{"compound": "tetragonal Ir2ThBaN2", "space_group": "P-4m2, No. 115", "method": "r2SCAN, from the Fermi surface", "mean plasma frequency [eV]": 4.43}
{"compound": "rhombohedral Pt2Pr2Te", "space_group": "R-3m, No. 166", "method": "r2SCAN+rVV10, from the Fermi surface", "mean plasma frequency [eV]": 0.54}
{"compound": "orthorhombic Fe2C (diiron carbide)", "space_group": "Pnnm, No. 58", "method": "r2SCAN, from the Fermi surface", "mean plasma frequency [eV]": 3.86}
{"compound": "rhombohedral Nb4C2PCl2", "space_group": "R3m, No. 160", "method": "r2SCAN+rVV10, from the Fermi surface", "mean plasma frequency [eV]": 4.02}
{"compound": "orthorhombic Tc4BaP2", "space_group": "Cmmm, No. 65", "method": "r2SCAN, from the Fermi surface", "mean plasma frequency [eV]": 3.82}
{"compound": "orthorhombic Ga8Tc3Pa3", "space_group": "Immm, No. 71", "method": "r2SCAN, from the Fermi surface", "mean plasma frequency [eV]": 2.31}
{"compound": "tetragonal Rh2MgBaH4", "space_group": "P4/mmm, No. 123", "method": "r2SCAN+rVV10, from the Fermi surface", "mean plasma frequency [eV]": 5.57}
{"compound": "hexagonal Bi2ZrLa3Sb3", "space_group": "P6_3/mcm, No. 193", "method": "r2SCAN+rVV10, from the Fermi surface", "mean plasma frequency [eV]": 3.02}
{"compound": "tetragonal Cu2MnP2", "space_group": "P-4m2, No. 115", "method": "r2SCAN, from the Fermi surface", "mean plasma frequency [eV]": 5.00}
{"compound": "hexagonal GaTi2", "space_group": "P6_3/mmc, No. 194", "method": "r2SCAN, from the Fermi surface", "mean plasma frequency [eV]": 3.27}
{"compound": "tetragonal IrTi3N", "space_group": "I4/mcm, No. 140", "method": "PBE, from the Fermi surface", "mean plasma frequency [eV]": 3.42}
{"compound": "tetragonal GaMgBa", "space_group": "P4/nmm, No. 129", "method": "r2SCAN, from the Fermi surface", "mean plasma frequency [eV]": 3.24}
{"compound": "CaIrAs", "space_group": "P213", "method": "r2SCAN, from the Fermi surface", "mean plasma frequency [eV]": 2.67}
{"compound": "monoclinic Y3C3SCl", "space_group": "C2/m, No. 12", "method": "r2SCAN+rVV10, from the Fermi surface", "mean plasma frequency [eV]": 3.88}
{"compound": "rhombohedral Pt3Li4Si", "space_group": "R32, No. 155", "method": "r2SCAN+rVV10, from the Fermi surface", "mean plasma frequency [eV]": 3.11}
{"compound": "ScWC2", "space_group": "P63/mmc", "method": "PBEsol, from the Fermi surface", "mean plasma frequency [eV]": 4.25}